{"compound": "Y2GeS", "space_group": "R-3m", "method": "mBEEF", "unit cell volume (hexagonal axes) [Å³]": 285.2, "number of atoms in the cell": 12}
{"compound": "MgZnSe2", "space_group": "P3m1", "method": "PET-MAD-S 1.6 (machine-learned potential)", "conventional cell volume [Å³]": 98.17, "number of formula units Z": 1}
{"compound": "Rb2Hg2PdI8", "space_group": "C2/m", "method": "r2SCAN+rVV10", "volume of the conventional unit cell [Å³]": 1007, "number of formula units Z": 2}
{"compound": "Ba2PdCuP2", "space_group": "P-6m2", "method": "vdW-DF-cx", "unit cell volume (6 atoms) [Å³]": 139.3}
{"compound": "NpRh2Si2", "space_group": "Fmmm", "method": "PBE", "volume of the conventional unit cell [Å³]": 347.6, "number of formula units Z": 4}
{"compound": "LiMgVO4", "space_group": "Cmcm", "method": "BLYP", "cell volume V (28 atoms) [Å³]": 316.1, "volume per atom [Å³]": 11.29}
{"compound": "Bi2InSbTe6", "space_group": "Cm", "method": "PET-OMat-S+D3(BJ) (machine-learned potential)", "cell volume [Å³]": 647.0, "number of formula units Z": 2}
{"compound": "YRh", "space_group": "P63/mmc", "method": "r2SCAN", "unit-cell volume [Å³]": 88.27, "number of atoms in the cell": 4}
{"compound": "schafarzikite-type NiSb2O4", "method": "r2SCAN+U", "volume of the conventional unit cell [Å³]": 423.4, "number of formula units Z": 4}
{"compound": "HfAuZn4", "space_group": "P6/mmm", "method": "PBEsol", "volume of the conventional unit cell [Å³]": 92.75, "number of atoms in the cell": 6, "volume per atom [Å³]": 15.46}
{"compound": "C5H6N2OS", "space_group": "P21/c", "method": "r2SCAN+rVV10", "unit cell volume (60 atoms) [Å³]": 593.4}
{"compound": "AlZr4InC2", "space_group": "P-6m2", "method": "PET-MAD-S 1.6 (machine-learned potential)", "volume of the unit cell [Å³]": 143.3, "number of atoms in the cell": 8, "volume per atom [Å³]": 17.91}